* tetragonal LaCu4Ga8 [I4/mmm, tetragonal]: r²SCAN lanthanum 5d occupation number per atom 2.5, occupied La 5d band center relative to the Fermi level -3.08 eV, lanthanum 4f occupation number per atom 0.2, occupied La 4f band center relative to the Fermi level -1.68 eV, copper 3d occupation number per atom 9.7, occupied Cu 3d band center relative to the Fermi level -3.79 eV
* monoclinic ZnAl2ZrN4 [Pm, monoclinic]: PBEsol (remark: without LO-TO splitting) top zone-centre optical mode 742 cm^-1
* anti-Ruddlesden–Popper Ca4Bi2O: r2SCAN+rVV10 minimum Ca–O interatomic distance 2.36 Å, minimum Ca–Bi interatomic distance 3.22 Å
* monoclinic LaZnNiFeO6 [Cm, monoclinic]: r2SCAN+U slope of ln(magnetic moment) vs. ln(volume) 0.42
* Cs2AcPaS4 [P2/m]: r2SCAN+rVV10 density of states at the Fermi energy including spin-orbit interaction 0.48 per eV per atom
* tetragonal YSi2(001) on top of cubic GaAs(100): r2SCAN+rVV10 with HSE06 band edges (remark: this method failed a lab check: a barrier's change between two metals on one substrate) E_c − E_F at the interface 0.641 eV, E_F − E_v at the interface 0.665 eV
* orthorhombic Ca3Ag3P [Cmcm, orthorhombic]: r²SCAN imaginary part of the dielectric constant due to interband transitions at 3 eV 5.6, imaginary part of the dielectric constant due to interband transitions at 5 eV 4.8
* tetragonal HfRhPtAl [I-4m2, tetragonal], Ga replacing Al (GaAl), 1 in 8: r²SCAN energy of substitution 0.42 eV
* cubic ZrHg3 [Pm-3m, cubic]: r²SCAN density of states at the Fermi level 0.81 per eV per atom
* trigonal AgAlS2 (silver aluminum disulfide) [P3m1, trigonal], +1.5% biaxial strain in the (11-20) plane: PBEsol (remark: without LO-TO splitting) top zone-centre optical mode 438 cm^-1
* CdHgS2 [C2], +2.4% biaxial strain in the (010) plane: PBEsol lowest ω_opt(Γ) (< 0 if imaginary) 29.73 cm^-1
* MgPt5Pd2 [I4/mmm]: MACE-MPA-0 (machine-learned potential) lowest ω_opt(Γ) (< 0 if imaginary) 69.90 cm^-1
* orthorhombic SrMg14CoO16 [Pmmm, orthorhombic]: r2SCAN+U E_hull 99 meV/atom, volumetric mass density 3.88 g/cm³
* Sm2Zn6Ge3 [P-62m]: r²SCAN abs. cross section per particle volume (small sphere in water, 400–700 nm) 8.1 μm²/μm³, abs. cross section per particle volume (small sphere in water, 700–1350 nm) 2.1 μm²/μm³
* InGaN2 [Pmc21], (110) surface: r²SCAN γ_surf 1.52 J/m2
* monoclinic MgCdP2O7 [C2, monoclinic]: r2SCAN + spin-orbit coupling valence-band spin splitting 0.00 meV, CB spin splitting 0.00 meV
* rhombohedral Cs6SrI8 [R-3, rhombohedral]: r2SCAN+rVV10 V_zz(Cs) 2.48 ×10²¹ V/m², asymmetry parameter of the electric field gradient at Cs 0.71, Cs NQCC (absolute value) 0.206 MHz, highest-frequency Cs NQR line 0.042 MHz, V_zz(Sr) 0.37 ×10²¹ V/m², asymmetry parameter of the electric field gradient at Sr 0.00
* orthorhombic Ca6Mg5Ga [Immm, orthorhombic]: r²SCAN V_zz(Ga) -0.29 ×10²¹ V/m², asymmetry parameter of the electric field gradient at Ga 0.39, Ga NQCC (absolute value) 1.20 MHz, highest-frequency Ga NQR line 0.614 MHz
* tetragonal AgCuPdF6 [P42nm, tetragonal]: r2SCAN+U Drude plasma frequency 1.31 eV, rms Fermi velocity ⟨v_F²⟩^(1/2) 2.06 ×10⁵ m/s, resistivity–mean free path product (ρλ) 61.7 ×10⁻¹⁶ Ω m², lowest plasma frequency ω_p 0.53 eV, ω_p,max 1.56 eV, ρ_0λ along the best axis 43.7 ×10⁻¹⁶ Ω m²
* tetragonal MgGa2GeSb4 [I-4, tetragonal]: r2SCAN+rVV10 net spin moment 0.00 μ_B/atom
* Sr2FeNbO6 [Fm-3m], (100) surface, ending in FeNbO4 over Sr2O2, from the bulk band edges: r2SCAN+U surface electron affinity χ 3.64 eV
* monoclinic CaTi5Ag [P21/m, monoclinic]: r²SCAN volumetric mass density 4.52 g/cm³, signed distance to the hull of all other phases (positive above) 106 meV/atom, atomisation energy per atom 4.03 eV/atom, DOS at E_F 0.74 per eV per atom
* monoclinic PdSe2 (palladium diselenide) [P21/c, monoclinic], +2% biaxial strain in the (001) plane: rVV10 a 4.317 Å, b-axis lattice constant 6.044 Å, unit-cell edge length c 6.066 Å, volumetric mass density 6.324 g/cm³, average distance from each atom to its closest neighbor 2.486 Å, distance from palladium to the closest atom in its first coordination shell 2.526 Å; vs observed: unstrained PdSe2 (distorted pyrite-type orthorhombic, Pbca): density = 6.77 g/cm³
* monoclinic SrGa4O7(100) covered by orthorhombic PtF4(010): r2SCAN+rVV10 work of separation W_sep 1.20 J/m2, minimum interfacial distance 1.97 Å, interface dipole potential step ΔV 4.36 eV
* Ni4AgAl5 [P4/mmm], (110) surface, 4.1 Å film: BEEF-vdW (remark: doubtful: it includes the strain energy of another functional's geometry) γ_surf 1.49 J/m2
* orthorhombic Cs2V2O6·H2O [Pbcm, orthorhombic]: r²SCAN formation energy per atom -2.21 eV/atom
* rhombohedral Sr3YCoO6 [R-3c, rhombohedral]: r2SCAN+U electron eff. mass (ab plane) 9.0 m_e, effective mass of electrons along the crystallographic c axis 6.4 m_e
* rhombohedral Ba3Te2 [R-3m, rhombohedral]: r2SCAN+rVV10 shear modulus μ 9.7 GPa, Young's modulus (Y) 25.1 GPa, Poisson's ratio 0.30, volumetric mass density 4.39 g/cm³, bulk modulus of elasticity 20.6 GPa, universal elastic anisotropy (A_U) 0.68
* monoclinic Sr6Ga2RuO12 [C2/m, monoclinic]: r²SCAN electron effective mass at 8° from the a axis 3.6 m_e, m_e*[010] 10 m_e, electron mass 8° off the ab-plane normal 16 m_e
* monoclinic AgHgBrF2 [P21/m, monoclinic]: r2SCAN+rVV10 shifted to the HSE06 gap calculated energy difference ΔE (absorption onset minus band gap) 0.27 eV, direct absorption edge (α = 10 μm⁻¹) 3.53 eV, direct optical absorption coefficient α at λ = 589 nm 1.2 per μm, ideal solar cell efficiency for a 0.5 μm thick absorber with direct absorption only 17.7 %
* CdFeSnO4 [Imma]: HSE06 calculated bandgap energy 0.29 eV
* monoclinic AgCdBi [C2/m, monoclinic]: r²SCAN atomic volume 25.4 Å3/atom